DFT results

Task: estimate the r2SCAN+rVV10 with HSE06 band edges result for the ZnSnP₂(101) (I-42d)/WSe₂(0001) (P6₃/mmc) heterointerface.
Answer: valence band offset ΔE_v (positive if lower in WSe₂) -0.264 eV and conduction band offset ΔE_c (positive if lower in WSe₂) 0.0371 eV

Q: What does DFT-PBEsol give for Rb₂CdF₄ (space group #139)?
A: The total (electronic + ionic) dielectric constant is 16.5.

Task: estimate the r2SCAN+rVV10 result for ordered Hg₀.₇₅Cd₀.₂₅Se (space group #31).
Answer: average on-site force constant of Hg 66 N/m, average on-site force constant of Cd 86 N/m and average on-site force constant of Se 110 N/m

Task: estimate the r2SCAN+rVV10 result for Pm-3m CoGa(110) on F-43m BeTe(110).
Answer: shortest nearest-neighbor distance across the interface 2.42 angstrom and interface dipole potential step ΔV 0.946 eV

Q: What does DFT-r2SCAN give for SrNiSi (space group #198)?
A: The partial DOS of Sr 4d states at E_F per eV and Sr atom is 0.16, the partial DOS of Ni 3d states at E_F per eV and Ni atom is 0.16 and the partial DOS of Si 3p states at E_F per eV and Si atom is 0.21.

Q: What does DFT-r2SCAN give for Ba₄Mo₃O₁₀ (space group #139)?
A: The net magnetic moment μ is 0.00 μ_B/atom.

Q: What does r2SCAN+rVV10 with HSE06 band edges give for the O self-interstitial (Oᵢ) in α-V₂O₅ (remark: further charges may be stable)?
A: The (0/2-) thermodynamic transition level above the valence band edge is 2.71 eV and the (0/2-) thermodynamic transition level below the conduction band edge is 0.55 eV.

Task: estimate the DFT (LDA) result for Na₃TeF (space group #221).
Answer: atomic volume 19.1 Å³ per atom